Simulation summary

When Cs6Te2SeS (P3) is calculated with GGA-PBEsol, the lowest optical phonon at the zone centre (negative if imaginary) is 40.59 cm⁻¹, the mean electronic relative permittivity is 4.166, the long-wavelength refractive index (mean over directions) is 2.041 and the birefringence (extraordinary less ordinary index) is 0.049.